First-principles data

ZnGa<sub>2</sub>GeO<sub>6</sub> [R3]
functional: SevenNet-l3i5+D3(BJ) (machine-learned potential)
compression modulus: 196 GPa

Sr<sub>2</sub>Fe<sub>2</sub>O<sub>5</sub> [Ima2]
functional: r²SCAN+U
compression modulus: 128 GPa

BaHfWO<sub>6</sub> [P312]
functional: DFT (r2SCAN)
calculated direct gap E<sub>g</sub>^dir: 3.77 eV

cubic SrS(100) on top of cubic CdSe(100)
functional: r²SCAN+rVV10 with HSE06 band edges
barrier height for holes going from SrS to CdSe: -0.689 eV
barrier height for electrons going from CdSe to SrS: 1.34 eV

NaSrP [P-62m], at 600 K
functional: r²SCAN+rVV10
100 × F<sub>cubic</sub>/F<sub>harmonic</sub> at classical thermal displacements: 25
four-phonon share of heat-carrying phonon scattering in per cent: 9
percentage contribution of tunneling to thermal conductivity: 15

GaNb2Te4 [C2/m]
functional: r²SCAN+rVV10
Ga 4s partial density of states at the Fermi level per eV per Ga atom: 0.13
Ga 4p partial density of states at the Fermi level per eV per Ga atom: 0.088
Nb 4d partial density of states at the Fermi level per eV per Nb atom: 0.77
Te 5s partial density of states at the Fermi level per eV per Te atom: 0.009
Te 5p partial density of states at the Fermi level per eV per Te atom: 0.19

CaFe2O4-type strontium scandate, Zr<sub>Sc</sub>, site 4c at 0.08 0.25 0.89, in the growth that favours it most
functional: r²SCAN with HSE06 band edges
remark: further charges may be stable
energy of formation for net charge +1 with the electron chemical potential at the VBM: -4.00 eV

GaSF [Pnnm]
functional: r²SCAN+rVV10
formation energy relative to the convex hull: 106 meV/atom
cohesive energy: 3.99 eV atom⁻¹
density ρ: 3.88 g/cm^3